{"compound": "C substituting for Si at the Pt2Si(001)/Si(001) interface", "system": "1.69×10¹⁴ per cm²", "method": "HSE06 hybrid DFT", "remark": "another sort of site lies lower; a lone dopant may differ; an idealized interface; the same calculation in r2SCAN failed its lab check", "n-type SBH modulation by the interfacial dopant, relative to the undoped contact [eV]": 0.09}
{"compound": "In5Ag2Ba", "space_group": "Immm", "method": "r2SCAN meta-GGA", "remark": "metallic, and in good metals electrons carry most of the heat", "ratio of bulk modulus to shear modulus": 2.09, "compressional wave velocity [km/s]": 3.33, "speed of sound (transverse waves) [km/s]": 1.80, "mean sound speed [km/s]": 2.01, "Debye temperature (ΘD) [K]": 202, "minimum lattice thermal conductivity [W/m-K]": 0.44}
{"compound": "VMo", "space_group": "Pm-3m", "method": "r2SCAN meta-GGA", "average DOS within approximately ±0.2 eV of the Fermi level [states/eV per atom]": 0.687, "Fermi-surface average of vF [10⁵ m/s]": 6.594, "Voigt–Reuss–Hill shear modulus [GPa]": 62.45, "Young's modulus (Voigt–Reuss–Hill average) [GPa]": 172.3, "elastic stiffness c11 [GPa]": 395.7, "elastic stiffness c12 [GPa]": 160.2}
{"compound": "ordered Cs0.8K0.2F", "space_group": "I4", "method": "PET-MAD-S 1.6 (machine-learned potential)", "Voigt–Reuss–Hill shear modulus [GPa]": 9.13, "Young's modulus (Voigt–Reuss–Hill average) [GPa]": 24.38, "elastic stiffness c11 [GPa]": 44.43, "elastic stiffness c12 [GPa]": 17.43, "elastic stiffness c13 [GPa]": 11.43, "elastic stiffness c33 [GPa]": 51.38}
{"compound": "Cr3Si-type PtTi3", "system": "+1% biaxial strain in the (111) plane", "method": "MEAM (force field)", "lowest zone-center optical phonon frequency (negative if imaginary) [cm-1]": 102.7}
{"compound": "NpPaRb2O6", "space_group": "P4/mmm", "method": "r2SCAN meta-GGA", "magnitude of the spin contribution to the neptunium magnetic moment in the presence of SOC [Bohr magnetons]": 1.65}
{"compound": "LaAgO2", "space_group": "R-3m", "method": "r²SCAN shifted to the HSE06 gap", "photon energy hν at the 1 per micron onset of direct absorption [eV]": 4.28, "theoretical absorption onset energy minus bandgap [eV]": 0.05, "photon energy hν at the 10 per micron onset of direct absorption [eV]": 4.36, "α_direct at λ = 589 nm [per μm]": 0.00, "ideal PCE at 0.5 μm absorber thickness (direct transitions only) [%]": 0.0}
{"compound": "Mn2BiNaCl8", "space_group": "P2/m", "method": "r²SCAN+U+rVV10", "separation of the two highest valence bands in the VBM spin channel [eV]": 0.00}
{"compound": "Cu2GaAlTe4", "space_group": "I-42m", "system": "at 600 K", "method": "r²SCAN+rVV10", "100 × F_cubic/F_harmonic at classical thermal displacements": 29, "four-phonon share of heat-carrying phonon scattering in per cent": 28, "percent of lattice heat conduction due to interband phonon tunneling": 2}
{"compound": "Ga2PdMgBa", "space_group": "Imm2", "method": "r2SCAN meta-GGA", "second-order elastic constant C11 [GPa]": 88.4, "second-order elastic constant C12 [GPa]": 26.1, "second-order elastic constant C13 [GPa]": 45.4, "second-order elastic constant C22 [GPa]": 98.7, "second-order elastic constant C23 [GPa]": 48.8, "second-order elastic constant C33 [GPa]": 82.4}
{"compound": "VTiS3", "space_group": "P21/m", "method": "HSE06 hybrid DFT", "theoretical bandgap energy [eV]": 0.51}
{"compound": "AgGd3O6", "space_group": "P-1", "method": "r2SCAN meta-GGA", "max. atomic-sphere spin moment ms [Bohr magnetons]": 6.86}